First-principles data

We ran r2SCAN on Ti5In2 [C2/m] and found that its unit cell volume is 254.9 Å³, its number of formula units Z is 2 and its volume per atom is 18.21 Å³.

When Cr2FeRh9 [P4/mmm] is calculated with r2SCAN, the unit-cell volume is 162.5 Å³ and the number of atoms in the cell is 12.

When Na5Ca2 [R-3m] is calculated with PBEsol, the unit cell volume (hexagonal axes) is 802.4 Å³ and the number of formula units Z is 3.

We ran PBE on Nb3AlC2 [P63/mmc] and found that its cell volume V (12 atoms) is 162.3 Å³.

We ran PBEsol on Mg7CdO8 [R-3m] and found that its cell volume V (hexagonal axes) is 469.9 Å³ and its number of formula units Z is 3.

We ran PBE+D3(BJ) on Na2MgSn [P63/mmc] (remark: doubtful: the cell isn't fully relaxed) and found that its conventional cell volume is 216.6 Å³ and its number of formula units Z is 2.

When ZrTi5Ga2C2 [Amm2] is calculated with r2SCAN+D3(BJ)-ATM, the volume of the unit cell is 290.2 Å³ and the number of atoms in the cell is 20.

We ran r2SCAN+rVV10 on MgPb2As2 [Cmc21] and found that its cell volume V (Z = 4) is 542.6 Å³ and its volume per atom is 27.13 Å³.